compound & symmetry & theory & width of the photon-energy range with hyperbolic dispersion [eV] & average interband ε₂ between 800 and 2500 nm \\
\hline
hexagonal BiPd & P6₃/mmc, no. 194 & r2SCAN & 0.00 & 41 \\
monoclinic Tl₃AgBa₂ & Cm, no. 8 & r2SCAN & 0.00 & 32 \\
tetragonal Al₂Pt₂Pd & P4/mbm, no. 127 & r2SCAN & 0.00 & 32 \\
orthorhombic Al₅AuSc₆ & Cmmm, no. 65 & r2SCAN & 0.00 & 28 \\
Mg3RhCu & Cmcm & r2SCAN & 0.00 & 32 \\
tetragonal Al₃AuY₄ & P4/mmm, no. 123 & r2SCAN & 0.00 & 32 \\
Ca2Pd2Ag & Immm & r2SCAN & 0.00 & 22 \\
hexagonal iron (Fe) & P6₃/mmc, no. 194 & r2SCAN & 0.00 & 29 \\